Computed values

With r²SCANh, we obtain for SnGeSe4 in C2 a conventional cell volume of 362.3 Å³, a number of formula units Z of 2 and a volume per atom of 30.19 Å³.
With DFT (r2SCAN), we obtain for rhombohedral Hf3Rb2OF12 in R-3m, #166 a conventional cell volume (hexagonal axes, 108 atoms) of 1528 Å³.
Calculations on monoclinic FeSb2Se4 in C2/m, #12 with r²SCAN+rVV10 yield a conventional cell volume (Z = 4) of 709.5 Å³.
With DFT (PBE), we obtain for ordered Hf0.5Zr0.5O2 in I-4m2, #119 a conventional cell volume (12 atoms) of 173.8 Å³ and a volume per atom of 14.48 Å³.
With r²SCAN+D3(BJ), we obtain for tetragonal Bi2CuKO2S2 in P-4m2, #115 a conventional cell volume (Z = 1) of 147.4 Å³ and a volume per atom of 18.42 Å³.
Calculations on In8P7As in F-43m with PET-MAD-S 1.6+D3(BJ) (machine-learned potential) yield a conventional cell volume (64 atoms) of 1643 Å³.
With r²SCAN+rVV10, we obtain for ThPbBr6 in P-31c a conventional cell volume of 573.6 Å³ and a number of formula units Z of 2.
Calculations on hexagonal Ga3NiSc3Ge2 in P-62m, #189 with DFT (r2SCAN) yield a conventional cell volume of 150.9 Å³, a number of atoms in the cell of 9 and a volume per atom of 16.76 Å³.